Calculated properties

DFT (PBEsol) run on Al₈Pt₃AgRu₄ (I4/mmm) finished: volume of the unit cell = 437.8 Å³, number of formula units Z = 2
TM run on Sc₄CSe₃ (Cmmm) finished: volume of the unit cell = 292.0 Å³, number of formula units Z = 2
AM05 run on RbNaSe (P4/nmm) finished: volume of the unit cell (Z = 2) = 188.9 Å³
r2SCAN+rVV10 run on HgPbBr₂ (R3̄m) finished: volume of the unit cell (hexagonal axes) = 439.8 Å³, number of formula units Z = 3
r2SCAN+U+rVV10 run on MnRbBrCl₂ (R3̄m) finished: volume of the unit cell (hexagonal axes, 45 atoms) = 1263 Å³, volume per atom = 28.06 Å³
DFT (r2SCAN) run on B₄NP₂As (P3m1) finished: volume of the unit cell (8 atoms) = 86.30 Å³
PET-OMAD-S (machine-learned potential) run on GaTi₂C (R3m) finished: volume of the unit cell (hexagonal axes) = 160.4 Å³, number of formula units Z = 3
PET-OMAD-S (machine-learned potential) run on Zn₂AgCu₃Si₂Te₈ (C2) finished: volume of the unit cell (Z = 2) = 861.1 Å³